## Cu5Sn4 with bismuth occupying 2 out of 12 tin sites
r²SCAN results
volume change on forming from the elements: -7.19 %
heat of formation: 0.0039 eV/atom
energy above competing phases: 0.0423 eV/atom

## Y2RuZnC (P4/mmm)
r²SCAN results
energy above hull: 0.0 meV/atom
cohesive energy: 5.20 eV/atom
states at Fermi level: 0.23 per eV per atom
unenhanced Sommerfeld coefficient: 2.75 mJ/(mol K²)
density: 6.24 g/cm³

## La4NiSn (P2_1/m)
r²SCAN results
energy above hull: 41 meV/atom
cohesive energy: 4.38 eV/atom
states at Fermi level: 0.68 per eV per atom
unenhanced Sommerfeld coefficient: 9.54 mJ/(mol K²)
density: 6.55 g/cm³
formation energy with spin-orbit coupling: -0.446 eV/atom

## LaNiSn2 (Cmcm), +0.8% equibiaxial strain in (001)
PBEsol+DMFT results
electronic heat capacity coefficient γ: 5.136 mJ/(mol K²)

## C14H14CoN2O8 (P-1)
r²SCAN+rVV10 results
isochoric heat capacity (50 K): 66 J/(mol K)
isochoric heat capacity (100 K): 156 J/(mol K)
isochoric heat capacity (200 K): 285 J/(mol K)
isochoric heat capacity (298 K): 390 J/(mol K)
isochoric heat capacity (600 K): 628 J/(mol K)
isochoric heat capacity (1000 K): 776 J/(mol K)

## Ru3Rh6Pt2 (P-1)
r²SCAN results
energy above hull: 29 meV/atom
cohesive energy: 5.72 eV/atom
states at Fermi level: 1.05 per eV per atom
unenhanced Sommerfeld coefficient: 27.3 mJ/(mol K²)
density: 14.21 g/cm³
formation energy with spin-orbit coupling: -0.004 eV/atom

## BaAu6Sn4 (P-6)
r²SCAN results
energy above hull: 41 meV/atom
cohesive energy: 3.55 eV/atom
states at Fermi level: 0.30 per eV per atom
unenhanced Sommerfeld coefficient: 7.9 mJ/(mol K²)
density: 11.26 g/cm³
formation energy with spin-orbit coupling: -0.309 eV/atom

## AgFeCr4Se8 (F-43m)
r²SCAN results
vibrational entropy (50 K): 46 J/(mol K)
vibrational entropy (100 K): 154 J/(mol K)
vibrational entropy (200 K): 339 J/(mol K)
vibrational entropy (298 K): 465 J/(mol K)
vibrational entropy (600 K): 701 J/(mol K)
vibrational entropy (1000 K): 878 J/(mol K)

## LaCoBi2 (P4/nmm)
PBEsol+DMFT results
electronic heat capacity coefficient γ: 28.024 mJ/(mol K²)

## Ti3CTe (Cmcm)
r²SCAN results
energy above hull: 37 meV/atom
cohesive energy: 5.56 eV/atom
states at Fermi level: 0.57 per eV per atom
unenhanced Sommerfeld coefficient: 6.75 mJ/(mol K²)
density: 6.13 g/cm³
formation energy with spin-orbit coupling: -0.765 eV/atom

## V4CrS4 (I4/m)
PBEsol+DMFT results
electronic heat capacity coefficient γ: 15.615 mJ/(mol K²)

## Pd3Ag2Au (P2_1/m)
r²SCAN results
energy above hull: 8 meV/atom
cohesive energy: 3.66 eV/atom
states at Fermi level: 0.52 per eV per atom
unenhanced Sommerfeld coefficient: 7.38 mJ/(mol K²)
density: 12.62 g/cm³
formation energy with spin-orbit coupling: -0.089 eV/atom